Task: estimate the r2SCAN meta-GGA result for Gd2MgPtO6 (P2_1/c, monoclinic).
Answer: distance to the convex hull 0.0 meV atom⁻¹, E_coh 5.97 eV atom⁻¹, D_calc 8.89 g/cm^3 and formation energy with SOC -2.731 eV atom⁻¹

Q: What does HSE06 hybrid DFT give for CsRb2MnBr5 (I4/mcm, tetragonal)?
A: The calculated VBM–CBM gap is 4.92 eV.

Task: estimate the r2SCAN meta-GGA result for Y2RuIrZn (Imm2, orthorhombic).
Answer: main component V_zz of the EFG tensor at Y -7.27 ×10²¹ V/m², EFG asymmetry (Y) 0.53, main component V_zz of the EFG tensor at Ru -11.1 ×10²¹ V/m², magnitude of the Ru quadrupole coupling constant 123 MHz and highest pure quadrupole resonance frequency of ruthenium 36.0 MHz

Task: estimate the r²SCAN+rVV10 result for SrAg2SiSe3S (P1, triclinic).
Answer: electron DOS effective mass 0.25 m_0, conduction-band effective DOS at 300 K 3.2e+18 per cm³, energy separation between the two lowest conduction bands 1.48 eV, effective hole mass 0.37 m_0, hole DOS mass m_dh 0.39 m_0 and effective valence band density of states (300 K) 6.2e+18 per cm³

Q: What does r²SCAN+rVV10 give for La6SbSe2S3 (C2/m, monoclinic)?
A: The unscreened Drude plasma frequency ħω_p is 3.02 eV, the smallest eigenvalue of the unscreened plasma frequency tensor is 2.55 eV, the lowest plasmon energy ħω_pl is 11.41 eV, the total solar absorptance of an opaque surface is 52 %, the visible light transmittance of a 10 nm film is 68 % and the spectral width of the hyperbolic regime is 0.00 eV.

Task: estimate the r²SCAN+rVV10 with HSE06 band edges result for a germanium vacancy in antiperovskite Sr3GeO (Pnma, orthorhombic) (remark: further charges may be stable).
Answer: (2+/+) level relative to the valence band maximum 0.71 eV, (2+/+) level's depth below the conduction band minimum 0.02 eV, (+/0) level relative to the valence band maximum 0.73 eV and (+/0) level's depth below the conduction band minimum 0.01 eV

Q: What does r2SCAN meta-GGA give for Ba2Ga3Sn (Pmm2, orthorhombic)?
A: The average Bader charge of Ba is 1.24 e, the average Bader charge of Ga is -0.55 e and the average Bader charge of Sn is -0.82 e.

Q: What does r²SCAN+U give for CaNiGe2O6 (C2/c) (at 600 K)?
A: The κ_L is 3.1 W m⁻¹ K⁻¹, the κ_lat without phonon-isotope scattering is 3.1 W m⁻¹ K⁻¹, the lattice thermal conductivity at a grain size of 100 nm is 2.7 W m⁻¹ K⁻¹, the lattice heat diffusivity is 0.96 mm²/s, the isochoric volumetric heat capacity is 3.21 MJ/(m³ K) and the anharmonic phonon linewidth as a percentage of phonon frequency (weighted by heat capacity) is 4.1.

Task: estimate the r2SCAN meta-GGA result for Ba2ZrF8 (Pnma, orthorhombic).
Answer: maximum polar LO phonon wavenumber 532 cm⁻¹

Task: estimate the r2SCAN meta-GGA result for Ni2RuInB (P4/mmm, tetragonal).
Answer: shortest Ni–B distance 1.96 Å, shortest Ru–B distance 2.02 Å and shortest Ru–In distance 2.77 Å

Task: estimate the PBE0 result for the nitrogen-chlorine pair (N_O–Cl_O) in alpha-Al2O3 (remark: Cl_O–N_O(+4) may not be converged; the host may rearrange around Cl_O–N_O(+4)).
Answer: (4+/2+) level relative to the valence band maximum 1.12 eV

Task: estimate the DFT (PBEsol) result for a neutral Lu interstitial in Ca3Lu4O9 (R3) (32-atom cell) (remark: doubtful).
Answer: cell spin magnetic moment 0.125 μB and max. atomic spin moment m_s 0.019 μB